Calculated properties

r²SCAN gives Cs₃Er₂Sb₃ (space group #59) (remark: 4f levels left out) a calculated VBM–CBM gap of 0.95 eV.